Calculated properties

formula	symmetry	case	theory	remark	result
tetragonal FeCo₄Al₃	P4/mmm, no. 123	neutral iron-on-aluminum antisite defect (Fe_Al) (site 1 of 2), 32-atom cell	r2SCAN	-	DOS within ~0.4 eV of EF 0.356 states/eV per atom; spin polarization near the Fermi level 21.56 %; total spin magnetic moment of the cell 26.9 Bohr magnetons; largest single-site spin moment (m_max) 3.038 Bohr magnetons
KLi4NbO5	P-1	interstitial H	HSE06	further charges may be stable	transition level ε(-/+) measured from the VBM 3.96 eV; transition level ε(-/+) measured down from the CBM 1.64 eV
rhombohedral Y₃MgAu₄	R3̄m, no. 166	-	r2SCAN	-	unscreened plasma frequency 4.33 eV; √⟨v_F²⟩ 5.98 ×10⁵ m/s; ρ0λ product 16.8 ×10⁻¹⁶ Ω m²; minimum plasma frequency 4.00 eV; maximum plasma energy ħω_p 4.48 eV; product of bulk resistivity and mean free path (ρ0λ) along the optimal axis 15.6 ×10⁻¹⁶ Ω m²
La9Mg5Ni4	P4/mmm	-	r2SCAN	-	La 5d partial density of states at the Fermi level per eV per La atom 1.08; La 4f partial density of states at the Fermi level per eV per La atom 0.12; Ni 3d partial density of states at the Fermi level per eV per Ni atom 0.28
monoclinic SmEr₃S₆	P2₁/m, no. 11	-	r2SCAN	-	Sm-projected ⟨ωph⟩ 106 cm-1; Er-projected ⟨ωph⟩ 107 cm-1; S-projected ⟨ωph⟩ 239 cm-1
monoclinic BaAgAuSnSe₄	C2, no. 5	-	r2SCAN+rVV10	-	bandgap pressure coefficient αP -128 meV/GPa; calculated band gap volume deformation potential 4.11 eV; calculated aV (lowest direct gap) 4.13 eV; bulk modulus of elasticity 32.1 GPa
Y2OS2	P21/c	holes	r2SCAN with spin–orbit coupling	-	largest ratio of power factor to scattering time at 300 K 7.2 ×10¹⁰ W/(m K² s); largest ratio of power factor to scattering time at 600 K 18 ×10¹⁰ W/(m K² s); largest ratio of power factor to scattering time at 900 K 28 ×10¹⁰ W/(m K² s)
monoclinic LiCm(CO₃)₂	C2/c, no. 15	-	r2SCAN	-	depth of the opposite-spin VBM below the overall VBM 0.61 eV; opposite-spin conduction band edge above the CBM 1.09 eV